First-principles data

1. SmY2O4Cl in P4/mmm: DFT (PBEsol) (remark: another spin order may be lower) total spin moment 5.00 μB per formula unit